Simulation summary

Pt2SnTe3 in P-3m1 | r²SCAN+rVV10 | unit cell volume: 295.2 Å³ | number of formula units Z: 2
Ni3Si4O12 in No. 2 | r²SCAN+U | unit cell volume (Z = 1): 222.7 Å³
InGaAl10N10As2 in No. 1 | PET-OMat-S (machine-learned potential) | volume of the conventional unit cell: 306.8 Å³ | number of formula units Z: 1
MgTaRuAu in No. 216 | r2SCAN meta-GGA | cell volume (Z = 4): 261.2 Å³
GdBi3Fe4O12 in No. 6 | PBE+U | cell volume: 244.2 Å³ | number of formula units Z: 1
GaIn3N4 in No. 156 | PBE+SOC | volume of the conventional unit cell: 122.6 Å³ | number of atoms in the cell: 8 | volume per atom: 15.32 Å³
SnGeSe4 in No. 5 | vdW-DF2 (remark: doubtful: it relaxed to a cell whose proportions differ from the given one's by over 8%) | volume of the conventional unit cell: 391.2 Å³ | number of formula units Z: 2
scheelite HfGeO4 | HISS | unit cell volume (24 atoms): 244.5 Å³ | volume per atom: 10.19 Å³
Mg2CuAu4 in No. 139 | TM | unit cell volume: 242.7 Å³ | number of atoms in the cell: 14 | volume per atom: 17.34 Å³
NbNi7 in Fm-3m | SevenNet-0 (machine-learned potential) | unit cell volume: 373.8 Å³ | number of atoms in the cell: 32
WNbZrSnS8 in P-1 | DFT (PBEsol) | unit cell volume: 257.9 Å³ | number of formula units Z: 1
Hf3Ga2 in No. 127 | r2SCAN meta-GGA | unit cell volume: 191.1 Å³ | number of formula units Z: 2
Li2TaNbO6 in No. 148 | SevenNet-0 (machine-learned potential) | unit cell volume (hexagonal axes): 330.0 Å³ | number of formula units Z: 3
(NO2)2Zr4(NO3)(PO4)2(OH)F10 in No. 1 | r2SCAN meta-GGA | volume of the unit cell (36 atoms): 667.1 Å³
Al2SnTe in P-4m2 | r²SCAN+rVV10 | cell volume V: 120.3 Å³ | number of atoms in the cell: 4
Sr5V3O13 in No. 176 | r²SCAN+U | unit cell volume: 652.7 Å³ | number of atoms in the cell: 42